First-principles data

Task: estimate the HSE06 with independent particles, at long wavelengths result for MnNaRb₂F₆ [I4/mmm, no. 139].
Answer: long-wavelength birefringence in the independent-particle approximation with HSE06 bands 0.043 and zero-frequency refractive index n(0) from HSE06 bands in the IPA 1.46